Computed values

Ba4Mg (I4/mmm, #139) was studied in DFT-r2SCAN, where its lowest plasmon equals 6.99 eV, its plasmonic quality −ε1/ε2 at 633 nm equals 0.44, its sunlight absorbed by an opaque piece equals 45 % and its daylight through a 10 nm film equals 50 %.